Simulation summary

PBEsol predicts that orthorhombic CaMoO₃ in Cmcm, No. 63 has a cell volume V (20 atoms) of 221.3 Å³. rev-vdW-DF2 gives orthorhombic AlB₃N₄ in Pmm2, No. 25 a cell volume V of 82.92 Å³ and a number of formula units Z of 1. PBEsol gives B19 MoRh in Pmma a cell volume V of 56.99 Å³ and a number of atoms in the cell of 4. PET-MAD-S 1.6 (machine-learned potential) predicts that tetragonal Au₂ZnSnS₄ in I4̄2m, No. 121 has a cell volume V (Z = 2) of 359.0 Å³ and a volume per atom of 22.44 Å³. PET-MAD-S 1.6 (machine-learned potential) predicts that trigonal PdPtSbNa in P3m1, No. 156 has a cell volume V of 82.36 Å³ and a number of atoms in the cell of 4. LDA predicts that orthorhombic InB₃AsSb₃ in Amm2, No. 38 has a cell volume V of 316.4 Å³ and a number of atoms in the cell of 16. PET-OMat-S (machine-learned potential) gives Ta6Al7 in R-3m a cell volume V (hexagonal axes) of 636.3 Å³, a number of formula units Z of 3 and a volume per atom of 16.31 Å³. r2SCAN gives orthorhombic ZrTi₂PdO in Cmcm, No. 63 a cell volume V (20 atoms) of 294.6 Å³. PBEsol gives orthorhombic Ga₃Sc₂Sb₅ in Imm2, No. 44 a cell volume V (20 atoms) of 624.5 Å³. SevenNet-l3i5 (machine-learned potential) gives monoclinic CdRh₂Se₄ in C2/m, No. 12 a cell volume V (Z = 2) of 308.0 Å³. r2SCAN predicts that orthorhombic Gd₂B₄C in Immm, No. 71 has a cell volume V of 167.3 Å³ and a number of atoms in the cell of 14. SevenNet-l3i5 (machine-learned potential) predicts that orthorhombic WSi₂C₃ in Imm2, No. 44 has a cell volume V (12 atoms) of 135.5 Å³.